DFT (PBEsol) gives LaY2In3Se6 (C2/c, #15) a unit cell volume (48 atoms) of 1355 Å³ and a volume per atom of 28.22 Å³.
r2SCAN+U+rVV10 predicts that Na2CuMnI6 (R3, #146) has a unit cell volume (hexagonal axes, Z = 3) of 1033 Å³.
DFT (PBEsol) predicts that SbAlPAs (Cm, #8) has a unit cell volume (16 atoms) of 376.6 Å³.
DFT (r2SCAN) gives CuMoSBr (P63/m) a unit cell volume of 570.0 Å³ and a number of atoms in the cell of 24.
DFT (PBE) gives SrAl3Ga (Cccm, #66) a unit cell volume of 446.7 Å³, a number of formula units Z of 4 and a volume per atom of 22.34 Å³.
hybrid DFT (HSE06) gives Pb2NbO2(SeO3)2Cl (P21, #4) a unit cell volume of 483.6 Å³, a number of formula units Z of 2 and a volume per atom of 17.27 Å³.
r2SCAN+rVV10 predicts that Rb2SiBrF5 (P4/nmm, #129) has a unit cell volume of 369.2 Å³ and a number of formula units Z of 2.
rVV10 predicts that alpha-SnS has a unit cell volume of 207.2 Å³ and a number of formula units Z of 4.
PET-MAD-S 1.6 (machine-learned potential) predicts that MgPdGa (Pnma, #62) has a unit cell volume (Z = 4) of 199.8 Å³.
PBEsol+D3(BJ) gives ZnHgS2 (P-4m2, #115) a unit cell volume of 86.27 Å³, a number of formula units Z of 1 and a volume per atom of 21.57 Å³.
DFT (r2SCAN) predicts that SrRh3Tl5 (P6/mmm, #191) has a unit cell volume of 220.9 Å³ and a number of formula units Z of 1.
SevenNet-0 (machine-learned potential) gives La3YO6 (R-3, #148) a unit cell volume (hexagonal axes, Z = 6) of 1062 Å³.